## BaRu6O12 (P4/n)
DFT-r2SCAN results
shear modulus: 51.7 GPa
Young's modulus: 139 GPa
Poisson ratio: 0.35
density: 6.73 g/cm³
hydrostatic bulk modulus: 147 GPa
universal anisotropy index: 2.1

## SrFeAl9 (P63/mmc)
DFT-r2SCAN results
shear modulus: 37.1 GPa
Young's modulus: 95.9 GPa
Poisson ratio: 0.29
density: 3.26 g/cm³
hydrostatic bulk modulus: 73.8 GPa
universal anisotropy index: 1.6